Computed values

BaYAgSTeSe (space group Cmc21) by PBEsol → mean distance from Te to its 3 nearest neighbours 2.965 Å